formula  space group  functional  remark  harmonic average of the effective mass of holes over crystal directions [m_0]
Cs₂KCl₃  No. 164  MS0  doubtful  2.188